Simulation summary

Zn4Au3CuLa2 in P-4m2; r2SCAN meta-GGA; D(EF): 0.74 per eV per atom
Bi2AgTi6 in P-62m; r2SCAN meta-GGA; D(EF): 0.76 per eV per atom
Y6NiIr in Pmc21; r2SCAN meta-GGA; D(EF): 1.01 per eV per atom
Al8Pd3Sr3 in Immm; r2SCAN meta-GGA; D(EF): 0.28 per eV per atom